First-principles data

compound, symmetry, system, theory, remark, result
β-ZnP2, "P2_1/c, monoclinic", -, r2SCAN + SOC, "The undoped crystal's own electrons and holes change the coefficient by 10 μV/K or more up to 10¹⁸ per cm³ at 900 K, and the second set's often at heavier doping and lower temperature too. Those values hang on the gap, and on giving electrons and holes the same relaxation time. r2SCAN usually makes a gap too narrow. HSE06 gives these bands a gap of 1.45 eV", "undoped Seebeck coefficient (best conducting, 600 K) -14 μV/K; undoped Seebeck coefficient (best conducting, 900 K) -20 μV/K; undoped Seebeck coefficient (second, 600 K) 358 μV/K; undoped Seebeck coefficient (second, 900 K) 308 μV/K; undoped Seebeck coefficient (third, 600 K) -335 μV/K; undoped Seebeck coefficient (third, 900 K) -79 μV/K"
orthorhombic KCuO2 (110) grown on orthorhombic BaPdS2 (110), -, -, r2SCAN+rVV10, -, work of separation 0.90 J/m²; shortest distance across 2.76 Å; interface dipole -0.35 eV
ScRhPt2, "P4/mmm, tetragonal", "under uniaxial strain of +2% in the [100] direction, other dimensions fixed", DFT-LDA, -, density of states within about 0.2 eV of the Fermi level 0.892 states/eV per atom; mean Fermi velocity 4.024 10⁵ m/s
Sn5Ge7, "P2, monoclinic", "silicon replacing germanium (site 4 of 4), sublattice concentration 1/14", r2SCAN meta-GGA, -, substitution energy 0.2 eV
(100) C15 LuFe2 surface, -, "outermost layer half a layer of Fe, subsurface Lu", r2SCAN meta-GGA, -, surface energy 1.7 J/m2
Ag2InAsTe4, I-4, -, r2SCAN+rVV10 shifted to the HSE06 gap, -, computed onset above band gap 0.41 eV; onset of direct absorption at 10 per μm 1.56 eV; direct absorption at 589 nm 29 per μm; efficiency of an ideal solar cell 0.5 μm thick by direct absorption 21.5 %
Eu11Cd6Sb12, C2/m, -, r2SCAN+rVV10, -, volume 30 Å³/atom
Cs3Mn2SnBr9, "P-3m1, trigonal", -, HSE06 hybrid DFT, -, computed band gap 3.0 eV
CuNiCo4Se8, "F-43m, cubic", -, r2SCAN meta-GGA, -, interband ε2 (3 eV) 11; interband ε2 (5 eV) 4.5
C15H17ClCuN2O2, P-1, -, r2SCAN+rVV10, -, energy of formation -0.2 eV/atom
KCdSbCl6, "P312, trigonal", -, DFT (PBEsol), -, mean electronic relative permittivity 3.283; long-wavelength refractive index (mean over directions) 1.812; birefringence (extraordinary less ordinary index) -0.186
CuSi2P3, "Cc, monoclinic", -, "r2SCAN, of the electrons alone, at long wavelengths", -, birefringence 0.138; refractive index 3.561